First-principles data

## FrVN2 (space group Fd-3m)
r2SCAN results
dNN(V–N): 1.81 Å
dNN(Fr–N): 3.47 Å

## NaAl5Ti2O12 (space group Pbam)
r2SCAN results
dNN(Al–O): 1.74 Å
dNN(Ti–O): 1.81 Å
dNN(Na–O): 2.48 Å

## Ca7Co4Sn13 (space group #83)
r2SCAN results
dNN(Co–Sn): 2.50 Å
NN Sn–Sn separation: 2.90 Å
dNN(Ca–Sn): 3.17 Å

## Zr2Pd3In (space group P-3m1)
r2SCAN results
dNN(Zr–Pd): 2.78 Å
dNN(Pd–In): 2.79 Å

## SrRuZn3 (space group #12)
r2SCAN results
NN Zn–Zn separation: 2.47 Å
dNN(Ru–Zn): 2.50 Å
dNN(Sr–Zn): 3.19 Å

## Y5Pd2In (space group #140)
r2SCAN results
NN Pd–Pd separation: 2.96 Å
dNN(Y–Pd): 2.99 Å
dNN(Y–In): 3.31 Å

## Nb3WMo4 (space group P4/mmm)
r2SCAN results
dNN(W–Mo): 2.75 Å
dNN(Nb–Mo): 2.77 Å

## YPtCuSi2 (space group #119)
r2SCAN results
NN Si–Si separation: 2.34 Å
dNN(Cu–Si): 2.42 Å
dNN(Pt–Si): 2.42 Å
dNN(Y–Si): 3.09 Å

## Na2BeSnAs2 (space group #156)
r2SCAN results
dNN(Be–As): 2.25 Å
dNN(Sn–As): 2.65 Å
dNN(Na–As): 3.02 Å

## Al2CrO5 (space group #15)
r²SCAN+U results
dNN(Al–O): 1.81 Å
dNN(Cr–O): 1.85 Å

## LaSi3 (space group #63)
r2SCAN results
NN Si–Si separation: 2.33 Å
dNN(La–Si): 3.08 Å

## CrSnTaO6 (space group #163)
r²SCAN+U results
dNN(Ta–O): 1.99 Å
dNN(Cr–O): 2.04 Å
dNN(Sn–O): 2.07 Å

## HfCo3Si2 (space group #12)
r2SCAN results
dNN(Co–Si): 2.17 Å
dNN(Hf–Co): 2.75 Å
dNN(Hf–Si): 2.76 Å

## SrMgSi2O6 (space group #15)
r2SCAN results
dNN(Si–O): 1.60 Å
dNN(Mg–O): 1.92 Å
dNN(Sr–O): 2.43 Å

## POCl2F (space group P21/c)
r²SCAN+rVV10 results
dNN(P–O): 1.46 Å
dNN(P–F): 1.54 Å
dNN(P–Cl): 1.98 Å

## MgSe (space group #176)
r²SCAN+rVV10 results
dNN(Mg–Se): 2.53 Å

## CaNbF6 (space group #2)
r2SCAN results
dNN(Nb–F): 1.98 Å
dNN(Ca–F): 2.25 Å

## Au5Zn6Ga (space group #65)
r2SCAN results
dNN(Au–Zn): 2.68 Å
dNN(Zn–Ga): 2.76 Å

## LaHP2O7·3H2O (space group #41)
r²SCAN+rVV10 results
dNN(H–O): 0.97 Å
dNN(P–O): 1.49 Å
dNN(La–O): 2.42 Å

## K2NaCo2F7 (space group C2)
r²SCAN+U results
dNN(Co–F): 2.02 Å
dNN(Na–F): 2.42 Å
dNN(K–F): 2.61 Å

## lithium gallosilicate bromide sodalite (Li4Ga3Si3O12Br)
r2SCAN results
dNN(Si–O): 1.63 Å
dNN(Ga–O): 1.83 Å
dNN(Li–O): 1.99 Å
dNN(Li–Br): 2.64 Å

## NbVB2 (space group #38)
r2SCAN results
NN B–B separation: 1.82 Å
dNN(V–B): 2.29 Å
dNN(Nb–B): 2.35 Å

## Pt6AgAuB2 (space group #191)
r2SCAN results
dNN(Pt–B): 2.14 Å
dNN(Ag–Au): 2.76 Å

## C18H10F4 (space group #2)
r²SCAN+rVV10 results
dNN(C–H): 1.08 Å
dNN(C–F): 1.35 Å
NN C–C separation: 1.38 Å

## Sc6Co2Al (space group Immm)
r2SCAN results
NN Co–Co separation: 2.20 Å
dNN(Sc–Co): 2.49 Å
dNN(Sc–Al): 2.84 Å

## Zr5GeBi2 (space group #55)
r2SCAN results
dNN(Zr–Ge): 2.60 Å
dNN(Zr–Bi): 2.99 Å

## AgBiO2 (space group #11)
r²SCAN+rVV10 results
dNN(Ag–O): 2.06 Å
dNN(Bi–O): 2.15 Å

## Mo3FeB3 (space group #63)
r2SCAN results
NN B–B separation: 1.86 Å
dNN(Fe–B): 2.10 Å
dNN(Mo–B): 2.30 Å

## YCoSi2 (space group #63)
r2SCAN results
dNN(Co–Si): 2.20 Å
dNN(Y–Si): 3.01 Å

## C11H12N4 (space group #15)
r²SCAN+rVV10 results
dNN(C–H): 1.08 Å
dNN(C–N): 1.16 Å

## Ca4PdAgAu2 (space group R-3m)
r2SCAN results
dNN(Ca–Pd): 3.03 Å
dNN(Ca–Au): 3.08 Å
dNN(Ca–Ag): 3.15 Å

## W2N3 (space group #144)
r2SCAN results
dNN(W–N): 1.97 Å